r²SCAN+rVV10 run on C₁₀H₁₀N₂S₆ [P1̄] finished: electron mass (at 3° from b) = 0.76 m_e, electron mass (at 15° from the normal to the ab plane) = 4.6 m_e, electron mass (at 14° from a) = 26 m_e
DFT (r2SCAN) run on sodium cadmium sulfate [C2/c] finished: electron mass (at 6° from the normal to the bc plane) = 0.47 m_e, electron mass (across that direction) = 0.65 m_e
DFT (r2SCAN) run on Sc₂Si₉B₃₆C [Cm] finished: electron mass (at 25° from [101]) = 0.74 m_e, electron mass (along b) = 0.80 m_e, electron mass (along [10−1]) = 1.2 m_e
r²SCAN+rVV10 run on NaCsTeCl₆ [P312] finished: electron mass (in the ab plane) = 3.3 m_e, electron mass (along c) = 2.0 m_e
r²SCAN+rVV10 run on CuRa₂Cl₆ [P2₁/c] finished: electron mass (at 11° from c) = 25 m_e, electron mass (along b) = 32 m_e
DFT (r2SCAN) run on Cr₄O₂SeS [Pm] finished: electron mass (at 14° from a) = 0.80 m_e, electron mass (along b) = 2.6 m_e, electron mass (at 14° from the normal to the ab plane) = 2.7 m_e
r²SCAN+rVV10 run on AgCs₃Se [P2₁/m] finished: electron mass (at 6° from a) = 1.2 m_e, electron mass (across that direction) = 0.64 m_e
r²SCAN+rVV10 run on PtCs₂P₂ [Cmcm] finished: electron mass (along a) = 0.57 m_e, electron mass (along b) = 0.89 m_e, electron mass (along c) = 0.90 m_e
r²SCAN+rVV10 run on (C2H10N2)(C4H2O4) [P-1] finished: electron mass (at 11° from [1−10]) = 2.6 m_e, electron mass (at 11° from [11−1]) = 4.8 m_e, electron mass (at 13° from [111]) = 6.1 m_e
DFT (r2SCAN) run on IrHoF₇ [P2₁] finished: electron mass (along b) = 23 m_e, electron mass (at 21° from a) = 41 m_e
DFT (r2SCAN) run on Na2NiRh2Se6 [C2/m] finished: electron mass (at 6° from [101]) = 0.59 m_e, electron mass (at 12° from [10−1]) = 0.72 m_e, electron mass (along b) = 0.74 m_e
r²SCAN+rVV10 run on nitronium hexafluoroantimonate [Cmmm] finished: electron mass (along b) = 5.1 m_e, electron mass (along a) = 8.2 m_e
r²SCAN+rVV10 run on BaTaSbS6 [P312] finished: electron mass (in the ab plane) = 0.27 m_e, electron mass (along c) = 1.3 m_e
DFT (r2SCAN) run on orthorhombic barium orthosilicate [Pnma] finished: electron mass (along c) = 0.62 m_e, electron mass (along b) = 0.71 m_e, electron mass (along a) = 1.0 m_e
DFT (r2SCAN) run on Pd₃FeTl₂S₆ [P3̄m1] finished: electron mass (in the ab plane) = 1.4 m_e, electron mass (along c) = 1.3 m_e
r²SCAN+rVV10 run on Sr₆SeS₅ [C2/m] finished: electron mass (along b) = 0.42 m_e, electron mass (across that direction) = 0.41 m_e
r²SCAN+rVV10 run on Au₃Rb₂FrP₂ [R3̄m] finished: electron mass (in the ab plane) = 0.33 m_e, electron mass (along c) = 0.37 m_e
DFT (r2SCAN) run on PuLi₂Rb₂O₄ [C2/m] finished: electron mass (along b) = 17 m_e, electron mass (at 8° from the normal to the bc plane) = 31 m_e
DFT (r2SCAN) run on Ga₂CaTeO₆ [C2/c] finished: electron mass (at 20° from c) = 0.76 m_e, electron mass (along b) = 4.0 m_e, electron mass (at 20° from the normal to the bc plane) = 5.0 m_e
DFT (r2SCAN) run on Sr₂H₃Cl [P3̄m1] finished: electron mass (in the ab plane) = 0.67 m_e, electron mass (along c) = 0.45 m_e
r²SCAN+rVV10 run on ThCaCs₂S₄ [P2/m] finished: electron mass (along b) = 0.43 m_e, electron mass (at 2° from [101]) = 0.52 m_e, electron mass (at 7° from [10−1]) = 1.9 m_e
DFT (r2SCAN) run on MgP₃O₉ [Cc] finished: electron mass (at 4° from the normal to the bc plane) = 9.7 m_e, electron mass (along b) = 21 m_e, electron mass (at 4° from c) = 27 m_e
DFT (r2SCAN) run on Sr2P2O7 [Pnma] finished: electron mass (along a) = 0.52 m_e, electron mass (along c) = 0.53 m_e, electron mass (along b) = 0.53 m_e
DFT (r2SCAN) run on ErPrS₃ [P2₁/m] finished: electron mass (along b) = 0.34 m_e, electron mass (at 18° from a) = 0.53 m_e, electron mass (at 18° from the normal to the ab plane) = 0.58 m_e
r²SCAN+U run on Mn₃Ag₂Cl₈ [R3̄m] finished: electron mass (in the ab plane) = 0.41 m_e, electron mass (along c) = 0.42 m_e
DFT (r2SCAN) run on Mn2HfSe4 [P4122] finished: electron mass (in the ab plane) = 0.40 m_e, electron mass (along c) = 0.36 m_e
r²SCAN+rVV10 run on C8H5Cl2NO [P21/c] finished: electron mass (at 2° from c) = 1.1 m_e, electron mass (along b) = 1.9 m_e, electron mass (at 2° from the normal to the bc plane) = 4.9 m_e
DFT (r2SCAN) run on M'-ytterbium tantalate finished: electron mass (at 8° from a) = 24 m_e, electron mass (at 8° from the normal to the ab plane) = 44 m_e
DFT (r2SCAN) run on Ra3CaSn2O6 [P-3m1] finished: electron mass (in the ab plane) = 0.48 m_e, electron mass (along c) = 1.7 m_e
DFT (r2SCAN) run on Ba2CdNpO6 [P21/c] finished: electron mass (at 5° from a) = 11 m_e, electron mass (along b) = 14 m_e, electron mass (at 5° from the normal to the ab plane) = 30 m_e
DFT (r2SCAN) run on UCuSr₂S₅ [Cmc2₁] finished: electron mass (along a) = 5.0 m_e, electron mass (along c) = 9.8 m_e
r²SCAN+U+rVV10 run on Bi₂FeO₇Se₂Cl₃ [P2₁/m] finished: electron mass (along b) = 29 m_e